MoGa [I41/amd] | rSCAN (remark: doubtful: it includes the strain energy of another functional's geometry) | formation energy 0.11 eV per atom
Mo₅Ta₃ [Fmmm, orthorhombic] | DFT-r2SCAN | formation energy -0.11 eV per atom
Hg5MgSe5Te [Pmm2] | DFT-r2SCAN | formation energy -0.40 eV per atom
TaIrO₅ [P2₁/c, monoclinic] | r2SCAN+rVV10 | formation energy -1.93 eV per atom
ScY [C2/m, monoclinic] | DFT-r2SCAN | formation energy 0.04 eV per atom
C₆H₁₈I₆N₂Pb [P2₁/c, monoclinic] | r2SCAN+rVV10 | formation energy -0.28 eV per atom
VCa₂O₄ [I4/mmm, tetragonal] | DFT-r2SCAN | formation energy -3.07 eV per atom
BiTeF [P63mc] | PBEsol+SOC | formation energy -1.07 eV per atom